Calculated properties

Ti$_4$Pt$_2$Cu$_3$ in P$\bar{3}$m1, no. 164 | r2SCAN | energy above hull (E$_{hull}$) 88 meV/atom | cohesive energy E$_c$ 5.10 eV per atom | density of states at the Fermi energy 0.74 per eV per atom | unenhanced Sommerfeld coefficient γ 15.66 mJ/(mol K²) | mass density 9.53 g/cm^3 | E$_{form}$ (SOC) -0.460 eV per atom
KNO$_3$ phase IV in Pnma, no. 62 | r2SCAN | molar heat capacity at constant volume at 50 K 35.5 J/(mol K) | molar heat capacity at constant volume at 100 K 60.0 J/(mol K) | molar heat capacity at constant volume at 200 K 74.0 J/(mol K) | molar heat capacity at constant volume at 298 K 84.0 J/(mol K) | molar heat capacity at constant volume at 600 K 105.0 J/(mol K) | molar heat capacity at constant volume at 1000 K 116.0 J/(mol K) [measured: heat capacity = 96.3 J/(mol K) (298 K)]
GeSeS in Pmm2, no. 25 | r2SCAN+rVV10 | molar heat capacity at constant volume at 50 K 21.3 J/(mol K) | molar heat capacity at constant volume at 100 K 42.0 J/(mol K) | molar heat capacity at constant volume at 200 K 61.5 J/(mol K) | molar heat capacity at constant volume at 298 K 68.1 J/(mol K) | molar heat capacity at constant volume at 600 K 72.9 J/(mol K) | molar heat capacity at constant volume at 1000 K 74.1 J/(mol K)
Ti$_3$Nb in I4/mmm, no. 139 | r2SCAN | energy above hull (E$_{hull}$) 92 meV/atom | cohesive energy E$_c$ 5.03 eV per atom | density of states at the Fermi energy 1.16 per eV per atom | unenhanced Sommerfeld coefficient γ 10.92 mJ/(mol K²) | mass density 5.59 g/cm^3 [measured: Ti0.75Nb0.25 (alloy): Sommerfeld coefficient = 8.4 mJ/(mol K²) (low-temperature specific heat)]
La$_6$Zn$_5$Ga in Cmmm, no. 65 | r2SCAN | energy above hull (E$_{hull}$) 13 meV/atom | cohesive energy E$_c$ 3.19 eV per atom | density of states at the Fermi energy 1.05 per eV per atom | unenhanced Sommerfeld coefficient γ 29.5 mJ/(mol K²) | mass density 6.41 g/cm^3
Pd$_6$BeSb$_2$ in P$\bar{6}$2m, no. 189 | r2SCAN | energy above hull (E$_{hull}$) 7 meV/atom | cohesive energy E$_c$ 4.19 eV per atom | density of states at the Fermi energy 0.26 per eV per atom | unenhanced Sommerfeld coefficient γ 5.49 mJ/(mol K²) | mass density 10.47 g/cm^3 | E$_{form}$ (SOC) -0.465 eV per atom
ordered Hf$_{0.5}$Zr$_{0.5}$O$_2$ in P2$_1$/c, no. 14 | r2SCAN | lattice vibrational entropy at 50 K 3.9 J/(mol K) | lattice vibrational entropy at 100 K 14.4 J/(mol K) | lattice vibrational entropy at 200 K 38.4 J/(mol K) | lattice vibrational entropy at 298 K 59.1 J/(mol K) | lattice vibrational entropy at 600 K 104.1 J/(mol K) | lattice vibrational entropy at 1000 K 140.7 J/(mol K)
PdPt$_4$Ag$_4$ in I4/mmm, no. 139 | r2SCAN | energy above hull (E$_{hull}$) 85 meV/atom | cohesive energy E$_c$ 4.25 eV per atom | density of states at the Fermi energy 0.57 per eV per atom | unenhanced Sommerfeld coefficient γ 12.06 mJ/(mol K²) | mass density 15.17 g/cm^3 | E$_{form}$ (SOC) 0.016 eV per atom
NiAu in P4/nmm, (101) surface, 10.4 Å film | PBEsol+DMFT | Sommerfeld constant 20.84 mJ/(mol K²)
Bi$_5$Cu$_4$S$_{10}$ in C2/m, no. 12 | r2SCAN | energy above hull (E$_{hull}$) 7 meV/atom | cohesive energy E$_c$ 3.34 eV per atom | density of states at the Fermi energy 0.38 per eV per atom | unenhanced Sommerfeld coefficient γ 16.9 mJ/(mol K²) | mass density 6.43 g/cm^3 | E$_{form}$ (SOC) -0.291 eV per atom [measured: density = 6.39 g/cm³ (single crystal, X-ray density, X-ray diffraction)]
C$_{16}$H$_{12}$FeN$_6$S$_4$ in P2$_1$/c, no. 14 | r2SCAN+rVV10 | molar heat capacity at constant volume at 50 K 117 J/(mol K) | molar heat capacity at constant volume at 100 K 222 J/(mol K) | molar heat capacity at constant volume at 200 K 343 J/(mol K) | molar heat capacity at constant volume at 298 K 445 J/(mol K) | molar heat capacity at constant volume at 600 K 655 J/(mol K) | molar heat capacity at constant volume at 1000 K 792 J/(mol K)
Zr$_2$RhPt$_3$Si$_4$ in P$\bar{4}$m2, no. 115 | r2SCAN | energy above hull (E$_{hull}$) 49 meV/atom | cohesive energy E$_c$ 6.28 eV per atom | density of states at the Fermi energy 0.23 per eV per atom | unenhanced Sommerfeld coefficient γ 5.4 mJ/(mol K²) | mass density 10.26 g/cm^3 | E$_{form}$ (SOC) -1.022 eV per atom
NbNi in P4/mmm, (110) surface, 5.7 Å film | PBEsol+DMFT | Sommerfeld constant 6.406 mJ/(mol K²)
Rh$_7$Pd in Fm$\bar{3}$m, no. 225 | r2SCAN | energy above hull (E$_{hull}$) 55 meV/atom | cohesive energy E$_c$ 5.22 eV per atom | density of states at the Fermi energy 1.48 per eV per atom | unenhanced Sommerfeld coefficient γ 28.00 mJ/(mol K²) | mass density 12.38 g/cm^3
MnNiSeS in Pmm2, no. 25, +2% strain along [010], no Poisson relaxation | PBEsol+DMFT | Sommerfeld constant 13.944 mJ/(mol K²)
Ba$_4$CaTa$_3$O$_{12}$ in Im$\bar{3}$m, no. 229 | r2SCAN | energy above hull (E$_{hull}$) 50 meV/atom | cohesive energy E$_c$ 6.66 eV per atom | density of states at the Fermi energy 0.27 per eV per atom | unenhanced Sommerfeld coefficient γ 12.8 mJ/(mol K²) | mass density 7.64 g/cm^3 | E$_{form}$ (SOC) -3.255 eV per atom